DFT results

## an amorphous solid of 35.0% As, 65.0% Se by atoms
r2SCAN+rVV10 results
remark: a learned potential made the glass
vibrational entropy at 300 K: 5.08 k_B per atom
zero-point energy: 25.8 meV/atom

## melt-quenched amorphous 62HfO₂-27SiO₂-11ZrO₂ (mol%)
r2SCAN+rVV10 results
remark: a learned potential made the glass
vibrational entropy at 300 K: 2.25 k_B per atom
zero-point energy: 77.1 meV/atom

## melt-quenched amorphous 33.3Ga₂O₃-40GeO₂-26.7WO₃ (mol%)
r2SCAN+rVV10 results
remark: a learned potential made the glass
vibrational entropy at 300 K: 2.41 k_B per atom
zero-point energy: 74.9 meV/atom

## melt-quenched amorphous 68.4TiO₂-31.6La₂O₃ (mol%)
r2SCAN+rVV10 results
remark: a learned potential made the glass
vibrational entropy at 300 K: 2.56 k_B per atom
zero-point energy: 64.2 meV/atom

## melt-quenched amorphous Si₂₈C₇₂ (2.176 g/cc)
r2SCAN+rVV10 results
remark: a learned potential made the glass
vibrational entropy at 300 K: 1.20 k_B per atom
zero-point energy: 126 meV/atom

## melt-quenched amorphous Si₆₇N₂₃H₁₀ (2.348 g/cc)
r2SCAN+rVV10 results
remark: a learned potential made the glass
vibrational entropy at 300 K: 1.82 k_B per atom
zero-point energy: 93.6 meV/atom

## melt-quenched amorphous 40.9Ta₂O₅-54TiO₂-5.1Nb₂O₅ (mol%)
r2SCAN+rVV10 results
remark: a learned potential made the glass
vibrational entropy at 300 K: 2.31 k_B per atom
zero-point energy: 72.9 meV/atom

## melt-quenched amorphous Ag₂₅Sb₂₅Te₅₀
r2SCAN+rVV10 results
remark: a learned potential made the glass
vibrational entropy at 300 K: 6.10 k_B per atom
zero-point energy: 16.5 meV/atom

## melt-quenched amorphous Si₀.₅₅Al₀.₄₅O₀.₉₂₅N₀.₅₆₇
r2SCAN+rVV10 results
remark: a learned potential made the glass
vibrational entropy at 300 K: 1.47 k_B per atom
zero-point energy: 101 meV/atom

## amorphous W50B40N10
r²SCAN results
remark: a learned potential made the glass
vibrational entropy at 300 K: 2.72 k_B per atom
zero-point energy: 65.8 meV/atom

## melt-quenched amorphous As₁₁Te₅₀Se₃₉
r2SCAN+rVV10 results
remark: a learned potential made the glass
vibrational entropy at 300 K: 5.72 k_B per atom
zero-point energy: 20.1 meV/atom

## amorphous Si77B12Zr11 oxide
r2SCAN+rVV10 results
remark: a learned potential made the glass
vibrational entropy at 300 K: 1.78 k_B per atom
zero-point energy: 103 meV/atom

## a-Ca₅₅Al₄₅
r²SCAN results
remark: a learned potential made the glass
vibrational entropy at 300 K: 4.22 k_B per atom
zero-point energy: 29.9 meV/atom

## melt-quenched amorphous Si₆₇N₁₀H₂₃ (2.330 g/cc)
r2SCAN+rVV10 results
remark: a learned potential made the glass
vibrational entropy at 300 K: 1.88 k_B per atom
zero-point energy: 105 meV/atom

## melt-quenched amorphous 45.5La₂O₃-50.7HfO₂-3.7Ta₂O₅ (mol%)
r2SCAN+rVV10 results
remark: a learned potential made the glass
vibrational entropy at 300 K: 2.89 k_B per atom
zero-point energy: 56.3 meV/atom

## melt-quenched amorphous Sb₃₅Ag₁₅Se₅₀
r2SCAN+rVV10 results
remark: a learned potential made the glass
vibrational entropy at 300 K: 5.60 k_B per atom
zero-point energy: 20.4 meV/atom